DFT results

compound  space group  case  theory  remark  result
CuNb<sub>3</sub>O<sub>8</sub>(001) surface  P2<sub>1</sub>/c  on: cation  DFT (r2SCAN)  -  energy change upon CO adsorption on a metal or metalloid ion -1.15 eV
Ru<sub>2</sub>ZnSn(11-20) surface  P6<sub>3</sub>/mmc  -  DFT (r2SCAN)  on (11−20), with the saddle 0.06 eV below the gas  r2SCAN E<sub>act</sub> for surface dissociation of H<sub>2</sub>O (gas-phase initial state) 0.00 eV